crystal & symmetry & system & theory & remark & result \\
\hline
Br$_5$LaLiRb & #15 & - & r2SCAN+rVV10 & - & calculated least direct gap 4.40 eV \\
HgTi$_6$Tl & #200 & - & r2SCAN & - & energy of formation -0.1 eV per atom \\
MnSe$_4$Ta$_2$ & #12 & at a temperature of 300 K & r2SCAN & metallic, and in good metals electrons carry most of the heat; the lattice part leaves out scattering by electrons, so may be too high & lattice thermal conductivity 3.2 W/(m K); isotopically pure lattice thermal conductivity 3.2 W/(m K); lattice thermal conductivity in 100 nm grains 2.4 W/(m K); lattice thermal diffusivity 1.7 mm²/s; isochoric heat capacity 1.94 MJ/(m³ K); heat capacity weighted anharmonic linewidth percent of frequency 1.6 \\
K$_2$RaSnTe$_4$ & #121 & - & r2SCAN+rVV10 & - & mean Bader basin volume (K) 22.3 Å³; mean Bader basin volume (Ra) 33.8 Å³; mean Bader basin volume (Sn) 25.0 Å³; mean Bader basin volume (Te) 49.7 Å³ \\
O$_{10}$P$_2$SrV$_2$ & #43 & - & r2SCAN+U & - & energy above hull 0.0 meV/atom; density 3.96 g/cm³ \\
C4H8AgN3S & P21/m & - & r2SCAN+rVV10 & - & field gradient Vzz (S) 21.0 ×10²¹ V/m²; field gradient's asymmetry (S) 0.11; quadrupole coupling size (S) 35.3 MHz; highest NQR line (S) 17.7 MHz \\
BaEuTe$_3$Zn & #63 & - & r2SCAN+rVV10 & - & sizes of spin moments (with spin-orbit coupling, Eu) 6.84 μB; net spin moment (with spin-orbit coupling) 6.97 μB per formula unit \\
C$_{20}$H$_{20}$Cl$_2$CoN$_4$O$_{10}$ & #2 & - & r2SCAN+rVV10 & - & electron density of states mass 5.0 m_e; effective density of conduction states at 300 K 2.8e+20 per cm³; distance to the next conduction band of its spin 0.42 eV; distance to the conduction bottom of the other spin 0.32 eV; hole mass 16 m_e; hole density of states mass 10 m_e \\
AlMg$_5$ & #1 & - & r2SCAN & - & electrons per atom (filled shells, Al 3p) 3.3; band centre from the Fermi level (filled shells, Al 3p) -2.87 eV \\
As$_2$BaNi$_2$O$_8$ & #148 & at a temperature of 600 K & r2SCAN+U & - & median free path (heat carriers) 7.4 nm; median speed (heat carriers) 2.6 km/s; median lifetime (heat carriers) 3.1 ps \\
Ir$_5$Sc$_4$Ta & #123 & - & r2SCAN & - & states at the Fermi level 0.50 per eV per atom \\
Ti6Sn2N & Fm-3m & - & r2SCAN & - & net moment 0.0 μB per atom \\
Co$_5$GeMn$_6$ & #65 & - & r2SCAN & - & density 7.96 g/cm³; energy above competing phases 43 meV/atom; cohesive energy 4.10 eV/atom; states at Fermi level 0.56 per eV per atom \\
O$_4$Rh$_2$Sr & #62 & - & r2SCAN & - & mean Bader charge (Sr) 1.58 e; mean Bader charge (Rh) 1.31 e; mean Bader charge (O) -1.05 e \\
Na2Zn(PO4)(OH) & P21/c & - & r2SCAN & - & electron mass (at 6° from c) 0.49 m_e; electron mass (along b) 0.50 m_e; electron mass (at 6° from the normal to the bc plane) 0.59 m_e \\
Au$_2$Ga$_3$Y$_3$ & #63 & - & r2SCAN & - & shear modulus 51.2 GPa; Young's modulus 129 GPa; Poisson ratio 0.26; density 8.43 g/cm³; hydrostatic bulk modulus 91.0 GPa; universal anisotropy index 0.05 \\